tetragonal CsAuCl₃ perovskite (at a temperature of 300 K) was studied in r2SCAN+rVV10, where its κ_L along a in a single 100 nm grain equals 0.49 W m⁻¹ K⁻¹, its intragranular κ_lat along the b axis (grain size 100 nm) equals 0.49 W m⁻¹ K⁻¹ and its c-axis lattice thermal conductivity of a single 100 nm grain equals 0.44 W m⁻¹ K⁻¹.

Within r2SCAN meta-GGA, 119Sn Mössbauer spectroscopy of Er₃Cu₄Sn₄ (space group Immm) is found to have a mean IS (vs. CaSnO₃ or SnO₂) of 1.65 mm/s.

A Sn-on-Cu antisite defect in CuAlSnSe₄ (space group I-4) (in the growth regime where the defect forms most readily) was studied in r2SCAN+rVV10 with HSE06 band edges (remark: further charges may be stable), where its formation energy with the Fermi level at midgap equals 1.67 eV.

Within r2SCAN meta-GGA, Zr₄Ru₃Cu (space group Pmmm) is found to have a real relative permittivity (n² − k²) at 633 nm of -2.6 and an ε_2 at 633 nm of 24.

Within r2SCAN+rVV10, In₇AlP₈ (space group F-43m) (temperature: 300, grain: 1) is found to have a r2SCAN-BTE phonon thermal conductivity at 300 K, maximised over all directions of 35.75 W m⁻¹ K⁻¹, a κ_L (avg., isotopically pure, 300 K, r2SCAN-BTE) of 35.98 W m⁻¹ K⁻¹, a four-phonon contribution to the total scattering rate of heat-carrying phonons at 300 K (BTE, r2SCAN) of 18.4 %, a MFP below which phonons contribute 50% of κ_lat at 300 K (r²SCAN, BTE) of 488.4 nm, a κ_ph,a (300 K, r2SCAN BTE) of 35.75 W m⁻¹ K⁻¹ and a lattice contribution to the thermal conductivity along b at 300 K (Boltzmann transport, r2SCAN meta-GGA) of 35.75 W m⁻¹ K⁻¹.

C₁₄H₈Cl₅O₃PS (space group P-1) was studied in r2SCAN+rVV10, where its CBM effective mass equals 4.00 m₀.

V2Fe3Al (space group P4/mmm) was studied in DFT (PBEsol), where its lowest zone-center optical phonon frequency (negative if imaginary) equals 147.9 cm^-1.

NbMoSe₄ (space group P-6m2) was studied in HSE06 hybrid DFT, where its computed VBM–CBM gap equals 0.2 eV.

Within r2SCAN+rVV10, C₁₄H₉Cl₂N (space group P-1) is found to have an average atomic basin volume of carbon from Bader analysis of 9.7 Å^3, an average atomic basin volume of hydrogen from Bader analysis of 6.5 Å^3, an average atomic basin volume of nitrogen from Bader analysis of 15.7 Å^3 and an average atomic basin volume of chlorine from Bader analysis of 31.0 Å^3.

Cs₄SrSn₃Br₁₂ (space group Im-3m) was studied in r2SCAN+rVV10, where its electron effective mass for density of states calculations equals 1.5 m₀, its N_c at 300 K equals 4.8e+19 cm⁻³, its gap to the next-higher conduction band equals 0.00 eV, its hole effective mass equals 0.23 m₀, its valence-band density-of-states effective mass equals 0.22 m₀ and its effective valence band density of states (300 K) equals 2.5e+18 cm⁻³.

Within r2SCAN meta-GGA, W2SO5 (space group P4mm) is found to have a lowest zone-center optical phonon frequency (negative if imaginary) of -83.43 cm^-1.

ThHfN2Te (space group P21/m) was studied in r2SCAN meta-GGA, where its closest Hf–N contact distance equals 2.06 Å, its closest Th–N contact distance equals 2.34 Å and its closest Hf–Te contact distance equals 2.90 Å.

Within r2SCAN+U and PBEsol+U, SrMn₃(PO₄)₃ (space group Imma) is found to have a high-frequency dielectric constant of 4.07, an ε_ion of 5.67, an optical index n of 2.02, a birefringence Δn of 0.391, a sub-gap reflectivity R of 0.114 and an electronic polarizability of 28.7 Å³ per formula unit.

Within r2SCAN meta-GGA, CsRuClO6 (space group P-1) is found to have a density of 3.11 g/cm3, a decomposition energy ΔE_d (compound minus competing phases) of 79 meV atom⁻¹ and an E_coh per atom of 3.65 eV atom⁻¹.

Within HSE06 hybrid DFT, Al₂B₂NAs₃ (space group Amm2) is found to have an enthalpy of formation of 0.0 eV atom⁻¹.

Within r2SCAN+rVV10, SrRuP (space group P4/nmm) is found to have a PDOS(E_F) of strontium 4d orbitals per eV per atom of Sr of 0.62, a PDOS(E_F) of ruthenium 4d orbitals per eV per atom of Ru of 0.62 and a PDOS(E_F) of phosphorus 3p orbitals per eV per atom of P of 0.20.